AlInS2 in C2/m, #12 by SevenNet-0 (machine-learned potential) -> unit cell volume 440.4 Å³, number of formula units Z 4
CoTe in P4/nmm by r2SCAN+rVV10 -> volume of the conventional unit cell (4 atoms) 83.09 Å³
C5Sc4 in P2/m, #10 by r2SCAN+rVV10 -> unit cell volume 229.0 Å³, number of atoms in the cell 18
Bi7CuSb24Se48 in Cm, #8 by r2SCAN+rVV10 -> unit-cell volume (Z = 2) 4523 Å³, volume per atom 28.27 Å³
GeN2ScTi2 in P6_3/mmc, #194 by r²SCAN -> cell volume (12 atoms) 147.1 Å³, volume per atom 12.26 Å³
CaCuNSr in Cmcm, #63 by PET-OMat-S (machine-learned potential) -> cell volume (16 atoms) 347.4 Å³
AcCuF6 in R-3m by r²SCAN (remark: not the ground state) -> unit cell volume (hexagonal axes) 303.8 Å³, number of formula units Z 3
KBeVO4 in I-4 by r²SCAN -> volume of the unit cell (14 atoms) 209.4 Å³, volume per atom 14.96 Å³
AlGa2InP4 in I-42m, #121 by GGA-PBEsol -> volume of the unit cell (16 atoms) 342.0 Å³
AlBiO6Sc2 in R3, #146 by GGA-PBEsol -> unit cell volume (hexagonal axes) 355.3 Å³, number of atoms in the cell 30
ClLuTe in P4/nmm, #129 by rMS-RPBEl -> cell volume V 146.6 Å³, number of atoms in the cell 6
AlAs2B in Amm2, #38 by PBE+D3(BJ) -> unit cell volume (Z = 6) 482.4 Å³
HNTi2 in P3m1, #156 by r²SCAN -> unit-cell volume 38.48 Å³, number of formula units Z 1
Fr2Se in Fm-3m, #225 by r²SCAN -> volume of the conventional unit cell (12 atoms) 635.9 Å³
Al4AsP3 in Pm-3m, #221 by GGA-PBEsol -> volume of the conventional unit cell 131.9 Å³, number of formula units Z 1
Bi2Te3 (bismuth telluride) in R-3m, #166 by LDA -> volume of the unit cell (hexagonal axes, Z = 3) 497.7 Å³
As2GaIn2Sb in P3m1, #156 by GGA-PBEsol -> conventional cell volume 170.6 Å³, number of atoms in the cell 6, volume per atom 28.43 Å³
F5SnTl3 in I4, #79 by GGA-PBEsol -> unit cell volume 369.9 Å³, number of formula units Z 2
Ag5Au5Mg2 in C2/m, #12 by r²SCAN -> cell volume V 418.3 Å³, number of formula units Z 2
CdI2-type FeBr2 in P-3m1 by rev-vdW-DF2 -> unit cell volume 72.64 Å³, number of atoms in the cell 3
FeMn3Ti2 in R-3m, #166 by r²SCAN (remark: doubtful) -> unit cell volume (hexagonal axes, Z = 3) 238.5 Å³
Ti2Sn2S7Se in P3m1 by rev-vdW-DF2 -> unit cell volume 257.0 Å³, number of formula units Z 1
LaO2Rb in R-3m, #166 by PET-OMat-S (machine-learned potential) -> cell volume V (hexagonal axes, Z = 3) 241.9 Å³
Mn3Si (trimanganese silicide) in Fm-3m, #225 by HSE (remark: doubtful) -> volume of the unit cell 173.0 Å³, number of formula units Z 4